Ni3MoO6 (space group P-1) by r²SCAN+U (remark: the magnetic order is undecided) -> magnetic moment 0.00 μB per formula unit